1. aluminum phosphide (space group P42/mnm, No. 136), +3% biaxial strain in the (100) plane: DFT-PBEsol frequency of the lowest Γ-point optical mode (negative values denote imaginary frequencies) 54.91 1/cm
2. AgCu3 (space group P21/m, No. 11): DFT-r2SCAN per-atom electron population of the occupied Cu(3d) states 9.8, occupied Cu 3d band centre relative to EF -2.79 eV, per-atom electron population of the occupied Ag(4d) states 9.8, occupied Ag 4d band centre relative to EF -5.33 eV
3. AsGaInSb (space group Pmm2, No. 25): DFT-r2SCAN crystal density 5.512 g cm⁻³, avg. NN distance rNN 2.591 angstrom, unit-cell edge length a 4.301 angstrom, lattice constant b 4.339 angstrom, cell length c 6.154 angstrom, mean In-site bond distance (CN = 4) 2.721 angstrom
4. InLiMn2Sn2 (space group Imma, No. 74): DFT-r2SCAN (remark: doubtful: two programs disagree under PBEsol) lattice constant b 6.226 angstrom
5. Cu3RbS2 (space group C2/m, No. 12), conduction-band electrons: r2SCAN with spin–orbit coupling (remark: The undoped crystal's own electrons and holes change the coefficient by 10 μV/K or more up to 10¹⁸ per cm³ at 900 K, and the second set's often at heavier doping and lower temperature too. Those values hang on the gap, and on giving electrons and holes the same relaxation time. r2SCAN usually makes a gap too narrow. HSE06 gives these bands a gap of 1.54 eV) maximum power factor divided by relaxation time at 300 K 2.1 ×10¹⁰ W/(m K² s), maximum power factor divided by relaxation time at 600 K 9.2 ×10¹⁰ W/(m K² s), maximum power factor divided by relaxation time at 900 K 21 ×10¹⁰ W/(m K² s)
6. Al2MnSc6 (space group P-62m, No. 189): DFT-r2SCAN resistivity × MFP, worst axis 50.5 ×10⁻¹⁶ Ω m², degree of transport spin polarisation -16 %
7. Ca(BF4)2 (space group C2/c): DFT-r2SCAN ⟨q_Bader⟩(Ca) 1.74 e, ⟨q_Bader⟩(B) 2.52 e, ⟨q_Bader⟩(F) -0.85 e
8. Fe6TiV (space group R-3m, No. 166): DFT-r2SCAN largest local moment 2.62 Bohr magnetons, saturation magnetisation μ_0M_s 1.30 T, abs(P(EF)) 7 %
9. Ba2HfS4 (space group I4/mmm), -2.25% biaxial strain in the (001) plane: DFT-r2SCAN frequency of the lowest Γ-point optical mode (negative values denote imaginary frequencies) 62.70 1/cm
10. lithium tetraselenophosphate (space group P-43m, No. 215): MVS directionally averaged hole effective mass (harmonic mean) 1.755 m_e
11. Mg2Ni2Ta2O9 (space group P-3c1), neutral O vacancy, O-rich: r2SCANh defect formation enthalpy ΔHf 6.2 eV
12. BaCaN2Zn (space group I4mm, No. 107): DFT-HSE06 cell volume per atom 20 Å³ per atom